| crystal | space group | functional | remark | result |
|---|---|---|---|---|
| CaAgScS3 | P21/m | DFT (r2SCAN) | - | field gradient Vzz (Ag) 9.05 ×10²¹ V/m²; field gradient's asymmetry (Ag) 0.45; field gradient Vzz (Ca) 0.87 ×10²¹ V/m²; field gradient's asymmetry (Ca) 0.74; quadrupole coupling size (Ca) 0.863 MHz; highest NQR line (Ca) 0.174 MHz |
| Ni5P6O22 | P2_1/c, No. 14 | hybrid DFT (HSE06) | - | calculated least direct gap 1.02 eV |
| CuTbB5O10 | Ibam, No. 72 | DFT (r2SCAN) | - | electron density of states mass 17 m_e; effective density of conduction states at 300 K 1.8e+21 per cm³; distance to the next conduction band of its spin 0.00 eV; distance to the conduction bottom of the other spin 3.19 eV; hole mass 8.0 m_e; hole density of states mass 4.3 m_e |
| AlPTe4 | P-42c, No. 112 | r2SCAN+SOC | - | valence split off energy 0.26 eV; valence spin splitting 28 meV; valence spin splitting coefficient α 0.37 eV Å; conduction spin splitting 0.00 meV; conduction spin splitting coefficient α 0.13 eV Å |
| Tl2KRb3Cl6 | C2/m, No. 12 | r2SCAN+rVV10 | - | vibrational free energy (50 K) 15 meV/atom; vibrational free energy (100 K) 6 meV/atom; vibrational free energy (200 K) -27 meV/atom; vibrational free energy (298 K) -71 meV/atom; vibrational free energy (600 K) -253 meV/atom; vibrational free energy (1000 K) -554 meV/atom |
| VK2S3 | P-1, No. 2 | hybrid DFT (HSE06) | - | calculated least direct gap 2.17 eV; calculated band gap with spin-orbit coupling 2.05 eV |
| a-Ti-Nb-Ta-O (cation ratio Ti:Nb:Ta = 74:20:6) | - | r2SCAN+rVV10 | a learned potential made the glass; this method failed its lab check; its conductivities tend to be low | Allen-Feldman thermal conductivity at 300 K 1.09 W/(m K); thermal diffusivity at 300 K 0.425 mm²/s |
| AmRb5O4 | Pmmn, No. 59 | r2SCAN+rVV10 | - | electron mass (along b) 0.57 m_e; electron mass (along a) 0.61 m_e; electron mass (along c) 0.67 m_e |